Calculated properties

Compound; Symmetry; Functional; Remark; Result; expt.
Mg-V-Rh compound MgV4Rh5; P4/mmm, tetragonal; r2SCAN; -; "E_hull 49 meV atom⁻¹; E_coh per atom 5.19 eV per atom; density of states at the Fermi level 0.77 per eV per atom; unrenormalised electronic heat capacity coefficient 18.2 mJ/(mol K²); crystal density 8.88 g/cc"; -
LuCu2O4; I41/a; PBEsol+DMFT; -; Sommerfeld coefficient 21.511 mJ/(mol K²); -
Dy12Mn5C15 (dysprosium manganese carbide); P-62m, hexagonal; r2SCAN; -; "E_hull 0.0 meV atom⁻¹; density of states at the Fermi level 0.32 per eV per atom; unrenormalised electronic heat capacity coefficient 24.0 mJ/(mol K²); crystal density 8.35 g/cc; total magnetic moment without the 4f contribution 2.5 μB per formula unit"; -
Cu6OF11; Amm2, orthorhombic; r2SCAN; -; "E_hull 52 meV atom⁻¹; E_coh per atom 3.67 eV per atom; density of states at the Fermi level 0.13 per eV per atom; unrenormalised electronic heat capacity coefficient 5.6 mJ/(mol K²); crystal density 4.79 g/cc"; -
Ca-Mg-Au compound CaMg4Au5; P4/mmm, tetragonal; r2SCAN; -; "E_hull 15 meV atom⁻¹; E_coh per atom 3.25 eV per atom; density of states at the Fermi level 0.33 per eV per atom; unrenormalised electronic heat capacity coefficient 7.8 mJ/(mol K²); crystal density 10 g/cc; formation energy E_f calculated with spin–orbit coupling (SOC) -0.654 eV per atom"; -
Ti2AlN; R-3m; r2SCAN; -; "E_hull 68 meV atom⁻¹; E_coh per atom 5.66 eV per atom; density of states at the Fermi level 0.44 per eV per atom; unrenormalised electronic heat capacity coefficient 4.12 mJ/(mol K²); crystal density 4.31 g/cc"; "Ti2AlN (MAX phase, P63/mmc): Sommerfeld coefficient = 5.92 mJ/(mol K²) (low-temperature heat capacity); Ti2AlN (hexagonal H phase, P63/mmc): density = 4.3 g/cm³ (calculated from lattice parameters)"
Ti2C (titanium carbide); R-3m, rhombohedral; PBEsol; -; "frequency of the lowest Γ-point optical mode (negative values denote imaginary frequencies) 273.9 cm⁻¹; linear CTE α_avg (300 K) 5.118 ppm/K; Grüneisen γ(300 K) 0.873; CP(T = 300 K) 58.02 J/(mol K); third-law entropy at 298.15 K 52.32 J/(mol K)"; -
Ba-Ca-Zn compound BaCaZn; I4mm, tetragonal; r2SCAN; -; "E_hull 31 meV atom⁻¹; E_coh per atom 2.00 eV per atom; density of states at the Fermi level 0.70 per eV per atom; unrenormalised electronic heat capacity coefficient 4.92 mJ/(mol K²); crystal density 3.68 g/cc"; -
SrRuF6 (strontium ruthenium fluoride); P-1, triclinic; r2SCAN; -; "CV at 50 K 40.8 J/(mol K); CV at 100 K 90.4 J/(mol K); CV at 200 K 142.4 J/(mol K); CV at 298 K 166.4 J/(mol K); CV at 600 K 189.6 J/(mol K); CV at 1000 K 196.0 J/(mol K)"; -
V3Mn2Rh; P4/mmm; r2SCAN; -; "E_hull 60 meV atom⁻¹; E_coh per atom 4.57 eV per atom; density of states at the Fermi level 0.62 per eV per atom; unrenormalised electronic heat capacity coefficient 8.76 mJ/(mol K²); crystal density 7.49 g/cc"; -
TiCoCuIn; F-43m; r2SCAN; -; "E_hull 62 meV atom⁻¹; E_coh per atom 4.10 eV per atom; density of states at the Fermi level 0.44 per eV per atom; unrenormalised electronic heat capacity coefficient 4.16 mJ/(mol K²); crystal density 8.11 g/cc"; -
HfTi3C4; Pm-3m; r2SCAN; -; "CV at 50 K 8.8 J/(mol K); CV at 100 K 42.4 J/(mol K); CV at 200 K 104.8 J/(mol K); CV at 298 K 141.6 J/(mol K); CV at 600 K 181.6 J/(mol K); CV at 1000 K 192.8 J/(mol K)"; -
Mg-In-Ga compound Mg2In6Ga; C2/m, monoclinic; r2SCAN; -; "E_hull 62 meV atom⁻¹; E_coh per atom 2.32 eV per atom; density of states at the Fermi level 0.40 per eV per atom; unrenormalised electronic heat capacity coefficient 8.55 mJ/(mol K²); crystal density 6.12 g/cc"; -
Ag-In-Ga compound Ag6In5Ga; Immm, orthorhombic; r2SCAN; -; "E_hull 81 meV atom⁻¹; E_coh per atom 2.64 eV per atom; density of states at the Fermi level 0.29 per eV per atom; unrenormalised electronic heat capacity coefficient 8.2 mJ/(mol K²); crystal density 8.98 g/cc"; -
La2Co2Pb; R-3m; PBEsol+DMFT; -; Sommerfeld coefficient 6.115 mJ/(mol K²); -
Sn5Ge22Sb14Se59 glass (at.%); -; r2SCAN+rVV10; a learned potential made the glass; "phonon entropy at 300 K 5.09 k_B per atom; zero-point energy 25.0 meV atom⁻¹"; -